DFT results

At the r²SCAN level, the (114) surface of YPd5Ga2 (space group I4/mmm) (ending in 2 Pd over YPdGa2) shows a tensile surface stress averaged over directions of 2.3 N/m.
According to r²SCAN, orthorhombic Ga2MoO6 (space group Pbcn, No. 60) has a calculated band gap of 2.13 eV.
At the HSE06 level, trigonal Ti5Mo (space group P-3m1, No. 164) shows a formation energy of 0.10 eV per atom.
According to HSE06, orthorhombic Pb3HgSeTe3 (space group Amm2, No. 38) has a calculated band gap of 0.74 eV.
According to r²SCAN, monoclinic IrSe2F (space group C2/m, No. 12) (T/K = 600) has a lattice thermal conductivity (a) of 9.2 W/(m K), a lattice thermal conductivity (b) of 4.9 W/(m K) and a lattice thermal conductivity (c) of 7.4 W/(m K).
According to r²SCAN+rVV10, monoclinic ordered GaSe0.5S0.5 (space group P2/m, No. 10) has a density of 4.44 g/cm³, an energy above competing phases of 27 meV/atom and a cohesive energy of 3.66 eV/atom.
At the r²SCAN level, orthorhombic CaUV2O9 (space group Pmn2_1, No. 31) shows an electrons per atom (filled shells, U 6d) of 1.6, a band centre from the valence band top (filled shells, U 6d) of -3.07 eV, an electrons per atom (filled shells, U 5f) of 2.6, a band centre from the valence band top (filled shells, U 5f) of -1.71 eV, an electrons per atom (filled shells, V 3d) of 2.9 and a band centre from the valence band top (filled shells, V 3d) of -3.00 eV.
According to r²SCAN+rVV10, amorphous N46Si46H8 at 2.984 g/cm³ (remark: a learned potential made the glass) has a mean Born charge (H) of -0.48 e, a mean Born charge (N) of -2.72 e and a mean Born charge (Si) of 2.80 e.
According to r²SCAN + SOC, tetragonal LaAgOTe (space group P4/nmm, No. 129) has a valence spin splitting of 0.00 meV, a valence spin splitting coefficient α of 0.00 eV Å, a conduction spin splitting of 0.00 meV and a conduction spin splitting coefficient α of 0.00 eV Å.
According to PBEsol, rhombohedral Hf3SnO8 (space group R-3m, No. 166) (P = 15 GPa) has a hole mass (harmonic mean over directions) of 0.890 m_e.
According to HSE06, Ca10O(PO4)6 (space group P-6) has a calculated least direct gap of 4.42 eV and a calculated band gap with spin-orbit coupling of 4.42 eV.
At the r²SCAN level, argon hopping between interstitial positions in wurtzite BeO (q = 0) shows a migration barrier (in all three dimensions) of 1.26 eV.